Simulation summary

Compound, Space group, System, Method, Average lattice thermal conductivity at room temperature from the Boltzmann transport equation with a machine-learned potential [W/m·K], "Largest principal value of the lattice thermal conductivity tensor at room temperature (machine learning interatomic potential, phonon BTE) [W/m·K]", "Lattice thermal conductivity along the least conductive direction at room temperature (BTE, machine-learned potential) [W/m·K]", "Lattice thermal conductivity anisotropy ratio κ_max/κ_min at room temperature (BTE, machine-learned potential)", Orientation-averaged phonon thermal conductivity at room temperature excluding phonon-isotope scattering (BTE with MLIP force constants) [W/m·K], "avg. phonon linewidth/frequency (300 K, BTE, ML potential) [%]"
BrMgNZn, #61, temperature: 300, "Boltzmann equation in PET-MAD, on a structure that the potential relaxed and DFT didn't", 1.79, 1.89, 1.67, 1.13, 1.83, 2.31
BiGeInNi3Zr3, #8, temperature: 300, "Boltzmann equation in PET-MAD, on a structure that the potential relaxed and DFT didn't", 6.64, 7.64, 6.10, 1.25, 6.74, 0.91
RbWSbO6, Ima2, temperature: 300, "Boltzmann equation in PET-MAD, on a structure that the potential relaxed and DFT didn't", 2.18, 2.57, 1.93, 1.33, 2.19, 2.40
RbHgAuSnTe4, C2, temperature: 300, "Boltzmann equation in PET-MAD, on a structure that the potential relaxed and DFT didn't", 0.37, 0.58, 0.25, 2.29, 0.37, 3.83
HfOsTe, #216, temperature: 300, "Boltzmann equation in PET-MAD, on a structure that the potential relaxed and DFT didn't", 11.54, 11.54, 11.54, 1.00, 11.74, 0.71
Al2As4SiZn, #121, temperature: 300, "Boltzmann equation in PET-MAD, on a structure that the potential relaxed and DFT didn't", 32.54, 33.01, 31.62, 1.04, 33.84, 0.40
Al3LaO8Pb2, #224, temperature: 300, "Boltzmann equation in PET-MAD, on a structure that the potential relaxed and DFT didn't", 2.16, 2.16, 2.16, 1.00, 2.16, 3.40